Simulation summary

When GaAl2Te3 (C2/m) (light: sun, lifetime: 1, gap: HSE06, bands: semilocal) is calculated with a photovoltaic cell's simulation (drift-diffusion, with HSE06's gap and AMSET on r2SCAN's bands), the photovoltaic efficiency η in sunlight is 9.3 %, the V<sub>oc</sub> under sunlight is 1.30 V, the short-circuit responsivity under the solar spectrum is 87 mA/W and the FF under sunlight is 82 %.